Computed values

When Ho4Ni10Ga21 (space group C2/m) is calculated with r2SCAN, the hull distance is 6 meV atom⁻¹, the electronic DOS g(E_F) is 0.28 per eV per atom, the unrenormalized Sommerfeld coefficient γ_0 is 23.1 mJ/(mol K²) and the crystallographic density D_x is 8.59 g/cc. We ran r2SCAN on LaVSi (space group P4/nmm) and found that its hull distance is 124 meV atom⁻¹, its E_coh is 4.92 eV/atom, its electronic DOS g(E_F) is 0.63 per eV per atom, its unrenormalized Sommerfeld coefficient γ_0 is 4.47 mJ/(mol K²) and its crystallographic density D_x is 5.53 g/cc. When Y3Fe7Ni2 (space group R-3m) is calculated with r2SCAN, the hull distance is 78 meV atom⁻¹, the E_coh is 4.58 eV/atom, the electronic DOS g(E_F) is 0.51 per eV per atom, the unrenormalized Sommerfeld coefficient γ_0 is 14.4 mJ/(mol K²) and the crystallographic density D_x is 6.94 g/cc. We ran r2SCAN on Y10Ga3Sb3 (space group P-62m) and found that its hull distance is 2 meV atom⁻¹, its E_coh is 4.45 eV/atom, its electronic DOS g(E_F) is 0.46 per eV per atom, its unrenormalized Sommerfeld coefficient γ_0 is 17.1 mJ/(mol K²), its crystallographic density D_x is 5.61 g/cc and its formation enthalpy with spin-orbit coupling is -0.869 eV/atom.